Calculated properties

| Compound | Symmetry | Functional | Energy above hull (E_hull) [meV/atom] | Cohesive energy E_c [eV/atom] | Electronic DOS g(E_F) [per eV per atom] | Bare electronic specific heat coefficient γ [mJ/(mol K²)] | D_calc [g cm⁻³] | ΔH_f (incl. SOC) [eV/atom] |
|---|---|---|---|---|---|---|---|---|
| ThZn4Ga3 | #123 | r2SCAN | 0.0 | 2.86 | 0.20 | 3.68 | 8.09 | -0.317 |